Simulation summary

Ca₂RhRuO₆ (P2₁/c) by r2SCAN => elastic modulus c11 262 GPa, elastic modulus c12 172 GPa, elastic modulus c13 104 GPa, elastic modulus c22 303 GPa, elastic modulus c23 110 GPa, elastic modulus c33 345 GPa
Ce₂PtIn₈ (P4/mmm) by r2SCAN => average volume of cerium atoms by Bader partitioning 22.4 Å³, average volume of platinum atoms by Bader partitioning 25.2 Å³, average volume of indium atoms by Bader partitioning 25.3 Å³